Computed values

Sn₃Co₈Ti₃Hf₂ in No. 221, double counting: fixed, bands: r2scan, kelvin: 600
functional: r2SCAN+DMFT at 600 K with a fixed double counting, paramagnetic
Eg (DMFT, paramagnetic): 0.0 eV
max. long-lived local moment mz (DMFT, PM phase): 0.39 Bohr magnetons
largest DMFT instantaneous local moment m_inst along the spin quantisation axis: 1.55 Bohr magnetons

SnTi₄Hf in No. 191
functional: r2SCAN
colour parameter L*: 80
a* (CIELAB colour): -3
yellowness (b*): 2
chroma C*: 4

AuIBr₃ in No. 1
functional: r2SCAN+rVV10
Au 5d PDOS at EF (states/eV/Au atom): 0.035
I 5p PDOS at EF (states/eV/I atom): 0.29
Br 4p PDOS at EF (states/eV/Br atom): 0.035

La₆GeAs₂S₃ in No. 12
functional: r2SCAN+rVV10
occupation n_5d per La atom: 2.0
occupation n_4f per La atom: 0.2
lanthanum 4f band centre (filled states only, Fermi level at zero): -2.21 eV
occupation n_4s per Ge atom: 1.3
germanium 4s band centre (filled states only, Fermi level at zero): -7.56 eV
occupation n_4p per Ge atom: 3.0

SnCuAsS₄ in No. 74
functional: r2SCAN
remark: has imaginary modes; without LO-TO splitting
highest phonon wavenumber at q = 0 (without LO–TO splitting): 349 cm-1

Ca2IrC2 in P-3m1
functional: r2SCAN
DOS(EF) (with SOC): 0.43 per eV per atom
E_coh with spin-orbit coupling: 5.51 eV per atom

SnIn₂CaTe₄ in No. 10, neutral Snᵢ defect, periodic cell with 32 atoms
functional: r2SCAN
largest host-atom relaxation distance: 0.574 Å

Li6LaPd2 in P4/mmm
functional: r2SCAN
first-neighbor distance r(Li–Pd): 2.64 Å
NN Li–Li separation: 2.85 Å
first-neighbor distance r(La–Pd): 3.15 Å

RhCr₃B₃ in No. 63
functional: r2SCAN
worst-axis ρ0λ: 93.6 ×10⁻¹⁶ Ω m²

double perovskite RuHoSr₂O₆
functional: r2SCAN
conduction-band effective mass along b: 0.61 m_e
effective mass of electrons along the crystallographic a axis: 0.73 m_e

Re(101̄0)–GaTe monolayer interface
functional: r2SCAN+rVV10
remark: the sheet didn't stay whole
work of separation without relaxation: 1.93 J/m²
height of the monolayer above the substrate surface: 2.28 Å
work function Φ of the contact: 4.87 eV
VL shift on addition of the two-dimensional layer: -0.416 eV

R32 Ga7Te10(01-12) on F-43m ZnTe(110)
functional: r2SCAN+rVV10
separation work: 0.310 J/m²
shortest distance across the interface: 2.62 Å
interfacial dipole shift: 0.524 eV